Simulation summary

Compound  Space group  Method  Result
Ba3CoO4  C2/c, no. 15  r²SCAN+U  electron mass (at 24° from [101]) 4.4 m_e; electron mass (along b) 4.8 m_e; electron mass (at 7° from [10−1]) 14 m_e
AgCd2PuO6  R3, no. 146  r²SCAN  electron mass (in the ab plane) 2.1 m_e
FrSnSb  P6_3mc, no. 186  r²SCAN+rVV10  electron mass (in the ab plane) 0.22 m_e; electron mass (along c) 0.11 m_e
CaV4O10  Pmm2, no. 25  r²SCAN+U  electron mass (along a) 1.8 m_e
ordered SrI1.5Cl0.5  C2/m, no. 12  r²SCAN+rVV10  electron mass (along b) 0.78 m_e; electron mass (at 3° from c) 1.2 m_e; electron mass (at 3° from the normal to the bc plane) 3.2 m_e
Ba2CaO2F2  I4/mmm, no. 139  r²SCAN  electron mass (in the ab plane) 0.49 m_e; electron mass (along c) 0.60 m_e
TcP2O7  P21  r²SCAN  electron mass (at 6° from [10−1]) 4.8 m_e; electron mass (along b) 5.4 m_e; electron mass (at 15° from [101]) 26 m_e
CaYbBr4  C2/m, no. 12  r²SCAN+rVV10  electron mass (along b) 0.58 m_e; electron mass (along c) 0.58 m_e; electron mass (normal to the bc plane) 1.9 m_e
CoFe2V3(PO4)6  P1, no. 1  r²SCAN+U  electron mass (at 17° from c) 23 m_e; electron mass (at 18° from the normal to the bc plane) 40 m_e; electron mass (at 15° from the normal to the ac plane) 42 m_e
Na2AgPaS4  P2/m  r²SCAN  electron mass (along b) 4.0 m_e; electron mass (along [101]) 10 m_e
KErMo2O8  Pbcn  r²SCAN  electron mass (along c) 2.7 m_e; electron mass (along a) 3.7 m_e; electron mass (along b) 22 m_e
LaZr3F15  R3m, no. 160  r²SCAN  electron mass (in the ab plane) 18 m_e; electron mass (along c) 19 m_e